First-principles data

Formula  Space group  Method  Result
In5P4Sb  #8  HSE06  conventional cell volume 546.7 Å³; number of formula units Z 2
pyrite-type SiP2  Pa-3  PBE  volume of the conventional unit cell 189.6 Å³; number of formula units Z 4
ordered Hf0.75Ti0.25S2  #166  PET-OMAD-S (machine-learned potential)  conventional cell volume (hexagonal axes) 763.2 Å³; number of atoms in the cell 36
In  R-3m  PBEsol  unit cell volume (hexagonal axes) 230.4 Å³; number of atoms in the cell 9
TeF4  #19  r2SCAN+rVV10  unit-cell volume (Z = 4) 313.0 Å³; volume per atom 15.65 Å³
Zr4CaSe8  #166  r2SCAN+rVV10  volume of the unit cell (hexagonal axes) 1009 Å³; number of formula units Z 3
rock-salt InN  #225  SevenNet-0 (machine-learned potential)  unit cell volume (Z = 4) 104.6 Å³
Mo4Ta3  #139  PBEsol  unit cell volume (14 atoms) 225.9 Å³